DFT results

Ge2Na4Te5 (space group P-1) by r2SCAN+rVV10 -> NN Ge–Ge separation 2.46 angstrom, shortest Ge–Te bond length 2.56 angstrom, shortest Na–Te bond length 3.13 angstrom